First-principles data

Within r²SCAN, CaIr4In2Ge4 (calcium iridium indium germanide) (I-42m) is found to have a hull distance of 0.0 meV per atom, a cohesive energy of the solid of 5.16 eV/atom, a calculated density of 10.58 g/cm³ and a formation energy with SOC of -0.513 eV/atom.
Within r2SCAN+rVV10, BrCl3Sn2 (C2/m) is found to have a hull distance of 56 meV per atom, a cohesive energy of the solid of 3.13 eV/atom, a calculated density of 3.74 g/cm³ and a formation energy with SOC of -1.062 eV/atom.
Within r2SCAN+U+rVV10, lizardite-type Co3H4O9Si2 (P31m) is found to have a hull distance of 0.0 meV per atom and a calculated density of 3.54 g/cm³.
Y2Se3 (yttrium selenide) (P21/m) was studied in r2SCAN+rVV10, where its hull distance equals 60 meV per atom, its cohesive energy of the solid equals 5.49 eV/atom and its calculated density equals 4.77 g/cm³. Measurements on Y2Se3 (Fddd) find a density of 5.13 g/cm³.
AlVO3 (aluminum vanadium oxide) (Pnma) was studied in r2SCAN+U, where its hull distance equals 88 meV per atom and its calculated density equals 4.71 g/cm³.
AsCl4GaHg3S (P63mc) was studied in r2SCAN+rVV10, where its hull distance equals 0.0 meV per atom, its cohesive energy of the solid equals 2.50 eV/atom, its calculated density equals 5.69 g/cm³ and its formation energy with SOC equals -0.841 eV/atom.
Within r2SCAN+rVV10, Zr(H2PO4)(PO4)·2H2O (P21) is found to have a hull distance of 14 meV per atom, a cohesive energy of the solid of 4.95 eV/atom and a calculated density of 2.48 g/cm³. When Zr(H2PO4)(PO4)·2H2O (P21) is measured, the density is 2.43 g/cm³ (γ).
KLiSrI4 (potassium lithium strontium iodide) (P21/m) was studied in r2SCAN+rVV10, where its hull distance equals 31 meV per atom, its cohesive energy of the solid equals 3.16 eV/atom, its calculated density equals 3.95 g/cm³ and its formation energy with SOC equals -1.668 eV/atom.
BiGaTe (bismuth gallium telluride) (Cm) was studied in r2SCAN+rVV10, where its hull distance equals 85 meV per atom, its cohesive energy of the solid equals 2.89 eV/atom, its calculated density equals 7.25 g/cm³ and its formation energy with SOC equals -0.174 eV/atom.
CaHfTeO6 (P-31c) was studied in r²SCAN, where its hull distance equals 27 meV per atom, its cohesive energy of the solid equals 5.63 eV/atom, its calculated density equals 6.01 g/cm³ and its formation energy with SOC equals -2.540 eV/atom.
BaMg2As2 (barium magnesium arsenide) (I4/mmm) was studied in r2SCAN+rVV10, where its hull distance equals 30 meV per atom, its cohesive energy of the solid equals 3.52 eV/atom and its calculated density equals 4.37 g/cm³.
Within r²SCAN, Cs2Gd4Cu4S9 (C2/m) is found to have a hull distance of 6 meV per atom, a cohesive energy of the solid of 4.75 eV/atom and a calculated density of 5.45 g/cm³.